Computed values

| Compound | Space group | Method | Result |
|---|---|---|---|
| CePd2Al3 | P6/mmm | r2SCAN | mean Bader charge (Ce) 1.49 e; mean Bader charge (Pd) -2.09 e; mean Bader charge (Al) 0.90 e |
| Ti₄Mo₃Zn | No. 47 | r2SCAN | mean Bader charge (Ti) 1.10 e; mean Bader charge (Mo) -1.15 e; mean Bader charge (Zn) -0.97 e |
| C₁₀H₄F₂ | No. 14 | r2SCAN+rVV10 | mean Bader charge (C) 0.07 e; mean Bader charge (F) -0.69 e |
| Y₃IrCu₃ | No. 12 | r2SCAN | mean Bader charge (Y) 1.59 e; mean Bader charge (Ir) -1.75 e; mean Bader charge (Cu) -1.00 e |
| BaV₃O₈ | No. 2 | r2SCAN+U | mean Bader charge (Ba) 1.69 e; mean Bader charge (V) 2.27 e; mean Bader charge (O) -1.06 e |
| Ac₃ScP₂N₆ | No. 164 | r2SCAN | mean Bader charge (Sc) 1.94 e; mean Bader charge (Ac) 2.06 e; mean Bader charge (P) 2.03 e; mean Bader charge (N) -2.03 e |
| Ti2(PO4)2(SO4) | Cc | r2SCAN | mean Bader charge (Ti) 2.47 e; mean Bader charge (P) 3.92 e; mean Bader charge (S) 4.17 e; mean Bader charge (O) -1.41 e |
| CaLa₄Zn₅ | No. 123 | r2SCAN | mean Bader charge (Ca) 1.30 e; mean Bader charge (La) 1.11 e; mean Bader charge (Zn) -1.15 e |
| Y₂NBr₃ | No. 12 | r2SCAN+rVV10 | mean Bader charge (Y) 2.03 e; mean Bader charge (N) -1.86 e; mean Bader charge (Br) -0.73 e |
| KGe2Cl6 | C2/m | r2SCAN+rVV10 | mean Bader charge (K) 0.87 e; mean Bader charge (Ge) 1.31 e; mean Bader charge (Cl) -0.58 e |
| Y₃Ga₂Si₂ | No. 12 | r2SCAN | mean Bader charge (Y) 1.57 e; mean Bader charge (Ga) -0.95 e; mean Bader charge (Si) -1.40 e |
| Ca3WN3 | P63/m | r2SCAN | mean Bader charge (Ca) 1.42 e; mean Bader charge (W) 1.19 e; mean Bader charge (N) -1.78 e |
| Hf9W4Se | P63/mmc | r2SCAN | mean Bader charge (Hf) 0.87 e; mean Bader charge (W) -1.54 e; mean Bader charge (Se) -1.68 e |
| PtPb | No. 194 | r2SCAN | mean Bader charge (Pt) -0.68 e; mean Bader charge (Pb) 0.68 e |
| Ti₂NbSe₄ | No. 12 | r2SCAN | mean Bader charge (Ti) 1.53 e; mean Bader charge (Nb) 1.33 e; mean Bader charge (Se) -1.10 e |
| Mg₇In₅ | No. 12 | r2SCAN | mean Bader charge (Mg) 1.26 e; mean Bader charge (In) -1.76 e |
| CrSbS4 | C2/m | r2SCAN+rVV10 | mean Bader charge (Cr) 1.42 e; mean Bader charge (Sb) 1.71 e; mean Bader charge (S) -0.78 e |
| MgSc₄Se₅ | No. 87 | r2SCAN | mean Bader charge (Mg) 1.69 e; mean Bader charge (Sc) 1.58 e; mean Bader charge (Se) -1.60 e |
| Pd₃ScS₄ | No. 223 | r2SCAN | mean Bader charge (Pd) 0.31 e; mean Bader charge (Sc) 1.89 e; mean Bader charge (S) -0.71 e |
| InVO₄ (indium orthovanadate) | No. 141 | r2SCAN | mean Bader charge (In) 2.11 e; mean Bader charge (V) 2.28 e; mean Bader charge (O) -1.10 e |
| Y2Sc4S9 | P-3c1 | r2SCAN | mean Bader charge (Y) 2.05 e; mean Bader charge (Sc) 1.90 e; mean Bader charge (S) -1.30 e |
| Ba3NdRu2O9 | P63/mmc | r2SCAN | mean Bader charge (Ba) 1.61 e; mean Bader charge (Nd) 2.16 e; mean Bader charge (Ru) 1.94 e; mean Bader charge (O) -1.21 e |
| TiV5Ga2 | P-4m2 | r2SCAN | mean Bader charge (Ti) 0.97 e; mean Bader charge (V) 0.33 e; mean Bader charge (Ga) -1.30 e |
| CaAg2F8 | I422 | r2SCAN | mean Bader charge (Ag) 1.55 e; mean Bader charge (Ca) 1.72 e; mean Bader charge (F) -0.60 e |